With DFT-r2SCAN, we obtain for a neutral Si vacancy in Ag2SiO3 in P212121 (Si-rich) (remark: ends as Ag on Si's site beside a vacancy of Ag) a formation energy before geometry optimization of 14.23 eV and a ΔM<sub>tot</sub> of 2 Bohr magnetons.

With DFT-r2SCAN, we obtain for WH in P63/mmc a lightness in the CIE L*a*b* color space of 75, a redness (a*) of -1, a colour coordinate b* of -2 and a CIELAB chroma C* of 2.